DFT results

| compound | space group | functional | unit cell volume [Å³] | number of formula units Z |
|---|---|---|---|---|
| hexagonal thorium sulfide ThS | P6_3/mmc | r²SCAN | 189.4 | 4 |